Calculated properties

When ScWMo (Imma) is calculated with DFT-r2SCAN, the unit cell volume (12 atoms) is 219.0 Å³ and the volume per atom is 18.25 Å³.
We ran MS2 on pyrite FeS2 (Pa-3) and found that its unit cell volume (12 atoms) is 160.0 Å³ and its volume per atom is 13.33 Å³.
When B1 I6 K3 (C2/m) is calculated with DFT-r2SCAN, the unit cell volume is 1878 Å³ and the number of atoms in the cell is 40.
When Ga1 Hg1 In2 P5 Sn1 (C2) is calculated with r2SCAN+rVV10, the unit cell volume (Z = 4) is 965.6 Å³.
When H1 Na2 Nd1 O4 Si1 (I4/mcm) is calculated with DFT-r2SCAN, the unit cell volume is 419.8 Å³, the number of formula units Z is 4 and the volume per atom is 11.66 Å³.
We ran DFT-r2SCAN on Cs2Rb2Ag2In5GaTe12 (C2/c) and found that its unit cell volume is 3799 Å³ and its number of formula units Z is 4.
When B4 La1 Pt4 (P42/n) is calculated with DFT-r2SCAN, the unit cell volume is 249.3 Å³ and the number of atoms in the cell is 18.
We ran GFN1-xTB (tight binding) on In4As3Sb (P-43m) and found that its unit cell volume (8 atoms) is 237.9 Å³.
When chromium diarsenide (C2/m) is calculated with DFT-PBEsol, the unit cell volume (Z = 4) is 177.4 Å³.
We ran DFT-PBEsol on Al1 N3 Sc2 (P-3m1) and found that its unit cell volume (Z = 1) is 61.23 Å³.
We ran DFT-r2SCAN on ZnBeO2 (Pmc21) and found that its unit cell volume is 72.80 Å³ and its number of atoms in the cell is 8.
We ran r2SCAN0+SOC on Al1 In3 P3 Sb1 (Pmm2) and found that its unit cell volume is 208.2 Å³, its number of formula units Z is 1 and its volume per atom is 26.02 Å³.
When As1 Sb1 Ti1 Zr1 (P63mc) is calculated with DFT-r2SCAN, the unit cell volume is 166.0 Å³ and the number of formula units Z is 2.
We ran DFT-PBEsol on As1 C2 Cd1 Ta4 (P-6m2) and found that its unit cell volume (Z = 1) is 117.2 Å³.
When NaMnCl3 (R3c) is calculated with r2SCAN+U+rVV10, the unit cell volume (hexagonal axes, 30 atoms) is 676.8 Å³ and the volume per atom is 22.56 Å³.
We ran DFT-PBEsol on Cd2 Co2 N1 (Cmmm) (remark: not the ground state) and found that its unit cell volume (10 atoms) is 131.2 Å³ and its volume per atom is 13.12 Å³.
We ran DFT-r2SCAN on F1 La2 N1 (I41/amd) and found that its unit cell volume is 290.1 Å³ and its number of formula units Z is 4.
We ran DFT-r2SCAN on θ-Fe4Al13 (C2/m) and found that its unit cell volume (Z = 6) is 1437 Å³.
When F6 In1 Li1 Tl2 (Fm-3m) is calculated with PBE0, the unit cell volume is 612.4 Å³ and the number of formula units Z is 4.
We ran DFT-r2SCAN on EuGe2-type CaSi2 (P-3m1) and found that its unit cell volume (Z = 1) is 64.23 Å³ and its volume per atom is 21.41 Å³.
When Nb1 S1 Se1 (P-3m1) is calculated with r2SCAN+rVV10, the unit cell volume (Z = 2) is 125.9 Å³.
We ran DFT-r2SCAN on Al2 Li2 Ni1 O5 (Cm) and found that its unit cell volume is 161.8 Å³, its number of atoms in the cell is 20 and its volume per atom is 8.090 Å³.
When Ni1 Ti2 W3 (C2) is calculated with MACE-MPA-0 (machine-learned potential) (remark: doubtful), the unit cell volume is 185.9 Å³ and the number of formula units Z is 2.
When Bi10 Ca2 O17 (P1) is calculated with r2SCAN+rVV10, the unit cell volume is 483.7 Å³ and the number of atoms in the cell is 29.
We ran MS1 on Br4 Cs2 Mg1 (I4/mmm) and found that its unit cell volume is 534.4 Å³ and its number of atoms in the cell is 14.
When Er3 Ni1 Si3 (C2/m) is calculated with DFT-r2SCAN, the unit cell volume is 531.2 Å³ and the number of formula units Z is 4.
When Cd1 Cl6 Cs2 Sr1 (Fm-3m) is calculated with DFT-r2SCAN, the unit cell volume (Z = 4) is 1299 Å³.
When dihafnium sulfide (P63/mmc) is calculated with HSE06+D3, the unit cell volume is 111.7 Å³ and the number of atoms in the cell is 6.
When Cr1 Na1 O6 V1 (P3) is calculated with DFT-r2SCAN, the unit cell volume is 105.7 Å³ and the number of atoms in the cell is 9.
When α-strontium aluminate is calculated with DFT-PBEsol, the unit cell volume is 381.4 Å³ and the number of atoms in the cell is 28.
We ran DFT-PBEsol on MgZn2SeTe2 (I-4m2) and found that its unit cell volume (12 atoms) is 332.0 Å³.
When Ag1 Cl1 O4 Pb4 (P4/n) is calculated with rev-vdW-DF2, the unit cell volume (Z = 2) is 429.0 Å³.